First-principles data

## RuP4 [C222_1]
GGA-PBEsol results
unit cell volume (20 atoms): 304.6 Å³

## Rh2YGe2 [I4/mmm]
PET-MAD-S 1.6 (machine-learned potential) results
volume of the conventional unit cell: 173.5 Å³
number of atoms in the cell: 10